First-principles data

Compound	Space group	Theory	Result
MoUN₄	P4/mmm	HSEsol	unit cell volume 62.87 Å³; number of atoms in the cell 6
Mo₃V₂O₁₂	C2/c	r2SCAN+U	unit cell volume (68 atoms) 1167 Å³